First-principles data

Q: What does DFT-PBEsol give for BaCuTiTe3 (space group Cmcm, #63)?
A: The cell volume V (Z = 4) is 643.2 Å³ and the volume per atom is 26.80 Å³.

Q: What does DFT-PBEsol give for MgAl2S2Se2 (space group C2, #5)?
A: The cell volume V is 326.2 Å³, the number of formula units Z is 2 and the volume per atom is 23.30 Å³.